DFT results

r2SCAN run on GaP (space group P42/mnm) finished: mean linear thermal expansion coefficient at 300 K = 4.643 10⁻⁶/K, mean Grüneisen parameter at 300 K = 0.658, heat capacity at constant pressure at 300 K = 43.78 J/(mol K), entropy at 298.15 K = 52.40 J/(mol K); vs experiment: GaP (F-43m): Grüneisen parameter 0.76 (high-temperature value, thermal expansion), heat capacity 44.4 J/(mol K) (298 K), standard entropy 52.33 J/(mol K) (298 K); GaP (cubic, F-43m): linear thermal expansion coefficient 4.65 10⁻⁶/K
PBEsol+DMFT run on Nb2IrAl3 (space group P63/mmc) finished: electronic heat capacity coefficient γ = 8.184 mJ/(mol K²)